r²SCAN run on Bi2SnIn2Au7 (C2/m) finished: ΔE_hull = 106 meV atom⁻¹, crystal binding energy relative to isolated atoms = 3.07 eV atom⁻¹, density of states at the Fermi energy = 0.38 per eV per atom, unenhanced Sommerfeld coefficient γ = 10.6 mJ/(mol K²), theoretical density = 12.79 g/cm^3, spin-orbit-corrected formation energy per atom = -0.009 eV atom⁻¹
r²SCAN run on ZnPd5S (P4/mmm) finished: ΔE_hull = 5 meV atom⁻¹, crystal binding energy relative to isolated atoms = 3.92 eV atom⁻¹, density of states at the Fermi energy = 0.31 per eV per atom, unenhanced Sommerfeld coefficient γ = 5.04 mJ/(mol K²), theoretical density = 10.02 g/cm^3
r2SCAN+U run on RuCuBaO5 (C2/c) finished: ΔE_hull = 120 meV atom⁻¹, density of states at the Fermi energy = 0.32 per eV per atom, unenhanced Sommerfeld coefficient γ = 5.92 mJ/(mol K²), theoretical density = 5.91 g/cm^3
PBEsol+DMFT run on Sc3RuAl3Sn2 (P-62m) finished: Sommerfeld coefficient = 7.839 mJ/(mol K²)
r²SCAN run on ZnRh8Cr2 (C2/m) finished: ΔE_hull = 61 meV atom⁻¹, crystal binding energy relative to isolated atoms = 4.86 eV atom⁻¹, density of states at the Fermi energy = 0.94 per eV per atom, unenhanced Sommerfeld coefficient γ = 24.3 mJ/(mol K²), theoretical density = 11.03 g/cm^3
r²SCAN run on TaMnNiPt (Pmmm) finished: ΔE_hull = 93 meV atom⁻¹, crystal binding energy relative to isolated atoms = 5.81 eV atom⁻¹, density of states at the Fermi energy = 0.29 per eV per atom, unenhanced Sommerfeld coefficient γ = 2.76 mJ/(mol K²), theoretical density = 14.74 g/cm^3, spin-orbit-corrected formation energy per atom = -0.435 eV atom⁻¹
PBEsol+DMFT run on Ta2RhAuCo2Cd2 (P-4m2), 2 + 2 superlattice finished: Sommerfeld coefficient = 33.280 mJ/(mol K²)
r²SCAN run on Ti4InS8 (F-43m) finished: ΔE_hull = 2 meV atom⁻¹, crystal binding energy relative to isolated atoms = 4.88 eV atom⁻¹, density of states at the Fermi energy = 0.13 per eV per atom, unenhanced Sommerfeld coefficient γ = 4.0 mJ/(mol K²), theoretical density = 3.54 g/cm^3
r²SCAN run on GaAg3Sr4 (Pmm2) finished: ΔE_hull = 30 meV atom⁻¹, crystal binding energy relative to isolated atoms = 2.64 eV atom⁻¹, density of states at the Fermi energy = 0.67 per eV per atom, unenhanced Sommerfeld coefficient γ = 12.72 mJ/(mol K²), theoretical density = 4.90 g/cm^3
r²SCAN run on RuNb5Ti2 (Pbam) finished: ΔE_hull = 73 meV atom⁻¹, crystal binding energy relative to isolated atoms = 6.12 eV atom⁻¹, density of states at the Fermi energy = 1.20 per eV per atom, unenhanced Sommerfeld coefficient γ = 22.64 mJ/(mol K²), theoretical density = 8.06 g/cm^3
r²SCAN run on Au2PdLa6C (P21/c) finished: ΔE_hull = 47 meV atom⁻¹, crystal binding energy relative to isolated atoms = 4.78 eV atom⁻¹, density of states at the Fermi energy = 0.94 per eV per atom, unenhanced Sommerfeld coefficient γ = 22.2 mJ/(mol K²), theoretical density = 7.67 g/cm^3, spin-orbit-corrected formation energy per atom = -0.578 eV atom⁻¹
PBEsol+DMFT run on AlTi2N MAX phase, biaxially strained by +1% in the (0001) plane finished: Sommerfeld coefficient = 5.428 mJ/(mol K²) [measured: unstrained AlTi2N (MAX phase, P63/mmc): Sommerfeld coefficient 5.92 mJ/(mol K²) (low-temperature heat capacity)]